SCAN gives MoVC2 (R-3m) a volume of the conventional unit cell (hexagonal axes, Z = 3) of 115.1 Å³.
r2SCAN gives Ti3Tc2Cd (P4/mmm) a conventional cell volume (6 atoms) of 96.84 Å³.
PBEsol gives LiSbSe2 (R-3m) a cell volume (hexagonal axes) of 268.8 Å³ and a number of atoms in the cell of 12.
rev-vdW-DF2 predicts that MgSnO2 (I4mm) has a unit cell volume of 137.9 Å³, a number of atoms in the cell of 8 and a volume per atom of 17.23 Å³.
PBEsol gives CaNiCu4 (P-6m2) a volume of the conventional unit cell of 84.66 Å³ and a number of atoms in the cell of 6.
PBEsol predicts that AlCd2InO5 (P63/mmc) has a unit cell volume (Z = 2) of 245.6 Å³.
PET-OMat-S (machine-learned potential) predicts that Co2SiGe (P21) has a cell volume V of 93.35 Å³ and a number of formula units Z of 2.
vdW-DF3-opt1 predicts that Y2TeS (R-3m) has a unit cell volume (hexagonal axes) of 292.0 Å³ and a number of formula units Z of 3.